Q: What does r2SCAN meta-GGA give for LaLi2NaCl6 (R3)?
A: The energy above hull (E_hull) is 52 meV per atom, the atomization energy per atom is 3.91 eV atom⁻¹ and the theoretical density is 2.69 g/cm³.

Q: What does r2SCAN+U give for CoK2O3 (Cmcm)?
A: The energy above hull (E_hull) is 33 meV per atom and the theoretical density is 3.43 g/cm³.

Task: estimate the r2SCAN+rVV10 result for NpAg2KBr8 (P-1).
Answer: energy above hull (E_hull) 42 meV per atom, atomization energy per atom 3.14 eV atom⁻¹, theoretical density 4.91 g/cm³ and E_form (SOC) -1.136 eV atom⁻¹

Measurements on MoZnTeO6 (P21212) find a density of 5.3 g/cm³ (orthorhombic, directly measured, not from cell).
Q: What does r2SCAN+rVV10 give for MoZnTeO6 (P2_12_12)?
A: The energy above hull (E_hull) is 13 meV per atom, the atomization energy per atom is 4.74 eV atom⁻¹, the theoretical density is 5.52 g/cm³ and the E_form (SOC) is -1.706 eV atom⁻¹.

Q: What does r2SCAN+rVV10 give for PaPdTlSe3 (Cmcm)?
A: The energy above hull (E_hull) is 0.0 meV per atom, the atomization energy per atom is 4.74 eV atom⁻¹, the theoretical density is 8.53 g/cm³ and the E_form (SOC) is -1.097 eV atom⁻¹.

Q: What does r2SCAN meta-GGA give for Mn2NbP12 (C2/c)?
A: The energy above hull (E_hull) is 0.0 meV per atom, the atomization energy per atom is 3.96 eV atom⁻¹ and the theoretical density is 4.25 g/cm³.

Task: estimate the r2SCAN meta-GGA result for AlSrH4I (C2/m).
Answer: energy above hull (E_hull) 34 meV per atom, atomization energy per atom 2.89 eV atom⁻¹, theoretical density 3.17 g/cm³ and E_form (SOC) -0.606 eV atom⁻¹

Q: What does r2SCAN+U give for FeNi4Li3O8 (P-1)?
A: The energy above hull (E_hull) is 16 meV per atom and the theoretical density is 5.20 g/cm³.

Q: What does r2SCAN+rVV10 give for ZrTl2SeS2 (P2_1/m)?
A: The energy above hull (E_hull) is 0.0 meV per atom, the atomization energy per atom is 4.40 eV atom⁻¹, the theoretical density is 6.82 g/cm³ and the E_form (SOC) is -1.098 eV atom⁻¹.

Task: estimate the r2SCAN meta-GGA result for PaBa2O3N (Immm).
Answer: energy above hull (E_hull) 0.0 meV per atom, atomization energy per atom 6.32 eV atom⁻¹, theoretical density 7.09 g/cm³ and E_form (SOC) -2.935 eV atom⁻¹

Task: estimate the r2SCAN+rVV10 result for MnYCsSe3 (Cmcm).
Answer: energy above hull (E_hull) 0.0 meV per atom, atomization energy per atom 4.48 eV atom⁻¹ and theoretical density 4.71 g/cm³

Q: What does r2SCAN+rVV10 give for InCsI4 (P2_1/c)?
A: The energy above hull (E_hull) is 0.0 meV per atom, the atomization energy per atom is 2.60 eV atom⁻¹, the theoretical density is 4.56 g/cm³ and the E_form (SOC) is -1.047 eV atom⁻¹.

Q: What does r2SCAN+rVV10 give for C14H14N2O6Sn (C2/c)?
A: The energy above hull (E_hull) is 212 meV per atom, the atomization energy per atom is 4.99 eV atom⁻¹, the theoretical density is 1.96 g/cm³ and the E_form (SOC) is -0.374 eV atom⁻¹.

Q: What does r2SCAN+U+rVV10 give for MnGa2Cl4 (Pbam)?
A: The energy above hull (E_hull) is 104 meV per atom and the theoretical density is 3.14 g/cm³.

Q: What does r2SCAN+rVV10 give for KAlTe2 (I4/mcm)?
A: The energy above hull (E_hull) is 0.0 meV per atom, the atomization energy per atom is 3.37 eV atom⁻¹, the theoretical density is 4.21 g/cm³ and the E_form (SOC) is -0.945 eV atom⁻¹.

Task: estimate the r2SCAN+rVV10 result for BeK2Po2 (Ibam).
Answer: energy above hull (E_hull) 0.0 meV per atom, atomization energy per atom 2.88 eV atom⁻¹, theoretical density 4.83 g/cm³ and E_form (SOC) -0.663 eV atom⁻¹